Computed values

trigonal Sc5FeTe6 [P-31m]
functional: r2SCAN meta-GGA
remark: without LO-TO splitting
ω_max(Γ): 225 1/cm

rhombohedral WAl5 [R32], uniaxial strain ∥ [1-100]: +3.6%
functional: HSE06 hybrid DFT
remark: without LO-TO splitting
ω_max(Γ): 410 1/cm